crystal, symmetry, system, theory, calculated electronic band gap [eV]
CSiTi₂, "P4/mmm, #123", +0.5% uniaxial strain along [100], GGA-PBEsol, 0.0